Task: estimate the r²SCAN+rVV10 result for KBBr4 in Pmn21.
Answer: avg. Bader vol. (K) 22.6 Å^3, avg. Bader vol. (B) 4.4 Å^3 and avg. Bader vol. (Br) 38.6 Å^3

Q: What does DFT (r2SCAN) give for triclinic CaBiO(PO4) in P-1, no. 2 (remark: without LO-TO splitting)?
A: The highest Γ-point phonon frequency is 1069 cm-1.

Task: estimate the DFT (LDA) result for CaLaZnNbO6 in P1 (remark: doubtful).
Answer: reciprocal of the direction-averaged inverse hole effective mass 0.695 m0

Task: estimate the DFT (r2SCAN) result for tetragonal BaMg4 in I4/mmm, no. 139.
Answer: atomic volume 30.0 Å³/atom

Task: estimate the DFT (r2SCAN) result for cubic TiTaFeRu in F-43m, no. 216.
Answer: 400–700 nm absorption cross section per volume of a sphere in water in the small-particle limit 8.9 μm²/μm³ and 700–1350 nm absorption cross section per volume of a sphere in water in the small-particle limit 4.2 μm²/μm³

Task: estimate the DFT (r2SCAN) result for SbAs3 in Pmm2.
Answer: V_zz(Sb) -6.18 ×10²¹ V/m², EFG asymmetry parameter η at the Sb site 0.58, size of the Sb NMR quadrupolar coupling C_Q 81.1 MHz and max. NQR freq. (Sb) 23.0 MHz

Task: estimate the RPA+ on HSE06's orbitals result for K diffusing interstitially in zinc-blende ZnSe (charge state +1) (remark: this method missed its lab check).
Answer: E_mig for diffusion in three dimensions 0.71 eV

Task: estimate the r²SCAN+rVV10 shifted to the HSE06 gap result for monoclinic C13H19NO5 in P21, no. 4.
Answer: RI (long-wavelength limit) 1.62, optical dielectric constant 2.61, refractive index at a wavelength of 589 nm 1.63, optical anisotropy Δn in the long-wavelength limit 0.055, birefringence at 589 nm 0.059 and Abbe number 52